Calculated properties

According to DFT-PBEsol, Cs2LiInCl6 (space group P4/mmm, tetragonal) has a unit-cell volume (10 atoms) of 280.1 Å³ and a volume per atom of 28.01 Å³. At the r2SCAN+rVV10 level, Ca4SnBi2 (space group C2/m) shows a unit-cell volume (14 atoms) of 459.1 Å³. According to PET-OMAD-S (machine-learned potential), BaZnIn4 (space group Cmcm, orthorhombic) has a unit-cell volume (Z = 4) of 622.7 Å³. According to hybrid DFT (HSE06), MgPtIn (space group F-43m, cubic) has a unit-cell volume (12 atoms) of 254.0 Å³. At the DFT-PBEsol level, Cd2InN (space group R-3m) shows a unit-cell volume (hexagonal axes, 12 atoms) of 218.9 Å³. According to r2SCAN+rVV10, Cs2PbI2F2 (space group I4/mmm) has a unit-cell volume (Z = 2) of 464.0 Å³ and a volume per atom of 33.14 Å³. According to DFT (r2SCAN), CsLi7(P2O7)2 (space group P-1) has a unit-cell volume of 625.0 Å³, a number of atoms in the cell of 52 and a volume per atom of 12.02 Å³. At the DFT (r2SCAN) level, Ba2Mg6Si3 (space group P-62m, hexagonal) shows a unit-cell volume (Z = 1) of 285.7 Å³ and a volume per atom of 25.97 Å³.